Calculated properties

Calculations on In2MgS3Se (space group P1, No. 1) with HSE06 (remark: doubtful: it includes the strain energy of another functional's geometry) yield an excess enthalpy over a mechanical mixture of I-4 MgIn2Se4 and I-4 MgIn2S4 of 1.705 meV atom⁻¹.